Calculated properties

We ran r2SCAN+rVV10 on a PbF2(111)/Ag5SbS4(110) stack and found that its work of separation (WoS) is 0.422 J m-2, its minimum interfacial distance is 2.33 Å and its interface dipole is -0.697 eV.